- MoSi2-type Ti2Pd, -4.5% biaxial strain in the (100) plane, other dimensions held: DFT-HSE06 lowest ω_opt(Γ) (< 0 if imaginary) 182.2 cm⁻¹
- tetragonal Rh4Al in I4/m, #87: DFT-r2SCAN number of 4d electrons per rhodium atom in filled states 8.2, occupied Rh 4d band center relative to the Fermi level -2.93 eV, number of 3p electrons per aluminum atom in filled states 2.1, occupied Al 3p band center relative to the Fermi level -3.95 eV
- RuCoGe2Si2 in R-3m: DFT-HSE06 calculated bandgap energy 0.00 eV
- orthorhombic Sr2CaP4 in Fdd2, #43: r2SCAN+rVV10 E_hull 14 meV per atom, cohesive energy Ec 4.05 eV atom⁻¹, ρ_calc 3.27 g/cm³
- tetragonal CuAgZn6 in P4/mmm, #123: DFT-r2SCAN imaginary dielectric function ε2 (interband only) at 3 eV 15, imaginary dielectric function ε2 (interband only) at 5 eV 3.0
- rhombohedral BaFeF6 in R-3m, #166: r2SCAN+U electronic density of states at the Fermi level N(EF) 0.52 per eV per atom
- orthorhombic VCo6Al5 in Cmmm, #65: DFT-r2SCAN ħω_p 3.62 eV, root mean square (RMS) electron velocity on the Fermi surface 4.08 ×10⁵ m/s, ρλ 16.6 ×10⁻¹⁶ Ω m², ħω_p,min 1.51 eV, maximum plasma energy ħω_p 4.44 eV, resistivity–mean free path product along the best axis 11.8 ×10⁻¹⁶ Ω m²
- InGa2P2As in P1: DFT-r2SCAN orientationally averaged effective hole mass (harmonic average) 0.177 m_e, highest Γ-point phonon frequency of the simulation cell 362.9 cm⁻¹, ΔH_mix relative to Ga3P2As (C222) and In3P2As (C222) 17.31 meV per atom
- LiCoP2O7 in P21: r2SCAN+U mean atomic volume 11.6 Å3/atom
- monoclinic TiMo3Se5Te3 in Cm, #8, +0.75% biaxial strain in the (100) plane: r2SCAN+D3(BJ) mean atomic volume 22.9 Å3/atom
- orthorhombic Y4GeSiC in Cmcm, #63: DFT-r2SCAN average Y Bader charge 1.69 e, average Ge Bader charge -2.23 e, average Si Bader charge -2.28 e, average C Bader charge -2.24 e
- RbAgOsBr6 in C2: r2SCAN+rVV10 electron band mass 44.00 m_e